First-principles data

| Compound | Space group | Theory | Remark | Result |
|---|---|---|---|---|
| tetragonal ZrSiO4 (110) grown on cubic RuAl (100) | - | r2SCAN+rVV10 | an idealized interface; this method failed its lab check | inverse areal capacitance of the interface with ions held fixed -0.6 m²/F; excess equivalent oxide thickness Δteq at fixed ionic positions -0.2 Å |
| Sc2CuSi2 | C2/m | r²SCAN | - | elastic stiffness C44 82.3 GPa; elastic stiffness C55 77.3 GPa; elastic stiffness C66 80.6 GPa; elastic stiffness C15 2.3 GPa; elastic stiffness C25 5.9 GPa; elastic stiffness C35 4.3 GPa |
| silver gallium aluminum oxide Ag2GaAlO4 | No. 164 | r²SCAN | - | crystal density 6.80 g/cm³; formation energy ΔEcp relative to the most competing phases 9 meV atom⁻¹; E_coh 4.72 eV atom⁻¹ |
| LiY3Si2O8F2 | No. 15 | r²SCAN | - | static relative permittivity 12 |